At the HSE level, HfPd in P4/nmm (+3% biaxial strain parallel to (110)) shows a computed band gap of 0.00 eV.
At the r²SCAN level, Fe3Se4S2 in Pm shows a bulk elastic modulus of 132 GPa.